Formula  Space group  Theory  Result
rhombohedral lanthanum nickel boride La2Ni6B  R-3m, #166  DFT (r2SCAN)  electric field gradient Vzz at La -6.55 ×10²¹ V/m²; La-site field-gradient asymmetry parameter 0.00; modulus of the lanthanum nuclear quadrupole coupling e²Qq/h 32.6 MHz; max. NQR freq. (La) 6.99 MHz; electric field gradient Vzz at Ni -3.92 ×10²¹ V/m²; Ni-site field-gradient asymmetry parameter 0.86
monoclinic RbCr(C2O4)2·2H2O  C2/m, #12  r2SCAN+U  electric field gradient Vzz at Rb 2.80 ×10²¹ V/m²; Rb-site field-gradient asymmetry parameter 0.10; modulus of the rubidium nuclear quadrupole coupling e²Qq/h 9.03 MHz; max. NQR freq. (Rb) 4.52 MHz; electric field gradient Vzz at Cr -2.45 ×10²¹ V/m²; Cr-site field-gradient asymmetry parameter 0.04
tetragonal barium plutonium titanium oxide BaPuTi2O6  P4/mmm, #123  r2SCAN+U  electric field gradient Vzz at Ba 3.00 ×10²¹ V/m²; Ba-site field-gradient asymmetry parameter 0.63; modulus of the barium nuclear quadrupole coupling e²Qq/h 17.1 MHz; max. NQR freq. (Ba) 9.12 MHz; electric field gradient Vzz at Ti 1.07 ×10²¹ V/m²; Ti-site field-gradient asymmetry parameter 0.25
Ag2AuZn6  C2/m  DFT (r2SCAN)  electric field gradient Vzz at Ag 6.94 ×10²¹ V/m²; Ag-site field-gradient asymmetry parameter 0.52
hexagonal intermetallic YZr2Al6  P6/mmm, #191  DFT (r2SCAN)  electric field gradient Vzz at Al 1.93 ×10²¹ V/m²; Al-site field-gradient asymmetry parameter 0.36; modulus of the aluminum nuclear quadrupole coupling e²Qq/h 6.85 MHz; max. NQR freq. (Al) 2.01 MHz
monoclinic C2H5Cl5GaP5  P21/c, #14  r2SCAN+rVV10  electric field gradient Vzz at Ga 1.95 ×10²¹ V/m²; Ga-site field-gradient asymmetry parameter 0.12; modulus of the gallium nuclear quadrupole coupling e²Qq/h 8.08 MHz; max. NQR freq. (Ga) 4.05 MHz
Li3Mg2NpS6  C2/m  DFT (r2SCAN)  electric field gradient Vzz at Mg 0.065 ×10²¹ V/m²; Mg-site field-gradient asymmetry parameter 0.45; modulus of the magnesium nuclear quadrupole coupling e²Qq/h 0.314 MHz; max. NQR freq. (Mg) 0.091 MHz
monoclinic C3H5CuIN3S  P21/c, #14  r2SCAN+rVV10  electric field gradient Vzz at Cu -2.40 ×10²¹ V/m²; Cu-site field-gradient asymmetry parameter 0.85; modulus of the copper nuclear quadrupole coupling e²Qq/h 12.8 MHz; max. NQR freq. (Cu) 7.10 MHz; electric field gradient Vzz at S 21.5 ×10²¹ V/m²; S-site field-gradient asymmetry parameter 0.34
monoclinic strontium palladium gallium germanide Sr2Pd6GaGe  C2/m, #12  DFT (r2SCAN)  electric field gradient Vzz at Sr -0.68 ×10²¹ V/m²; Sr-site field-gradient asymmetry parameter 0.98; modulus of the strontium nuclear quadrupole coupling e²Qq/h 5.02 MHz; max. NQR freq. (Sr) 0.768 MHz; electric field gradient Vzz at Ga -13.3 ×10²¹ V/m²; Ga-site field-gradient asymmetry parameter 0.11
hexagonal MoSeS (molybdenum sulfoselenide)  P-6m2, #187  r2SCAN+rVV10  electric field gradient Vzz at Se -9.95 ×10²¹ V/m²; Se-site field-gradient asymmetry parameter 0.00; electric field gradient Vzz at S -5.78 ×10²¹ V/m²; S-site field-gradient asymmetry parameter 0.00; modulus of the sulfur nuclear quadrupole coupling e²Qq/h 9.69 MHz; max. NQR freq. (S) 4.85 MHz
monoclinic silver platinum oxide AgPtO2  C2/m, #12  DFT (r2SCAN)  electric field gradient Vzz at Ag 13.1 ×10²¹ V/m²; Ag-site field-gradient asymmetry parameter 0.96
RbLiFeBr4  I-4  r2SCAN+U+rVV10  electric field gradient Vzz at Rb 1.76 ×10²¹ V/m²; Rb-site field-gradient asymmetry parameter 0.00; modulus of the rubidium nuclear quadrupole coupling e²Qq/h 5.68 MHz; max. NQR freq. (Rb) 2.84 MHz; electric field gradient Vzz at Li 0.047 ×10²¹ V/m²; Li-site field-gradient asymmetry parameter 0.00